Computed values

r2SCAN+rVV10 gives triclinic C22H16Cd2N6O8 (P-1, #2) an energy of formation of -0.32 eV/atom.

r2SCAN+rVV10 gives C11H15N3O7 (P-1) an energy of formation of -0.32 eV/atom.

DFT (r2SCAN) gives tetragonal Au4 Ge3 La2 Zn1 (P-4m2, #115) an energy of formation of -0.67 eV/atom.

PET-MAD-S 1.6 (machine-learned potential) predicts that rhombohedral Al1 Ga3 In3 P7 (R3m, #160) has an energy of formation of -0.45 eV/atom.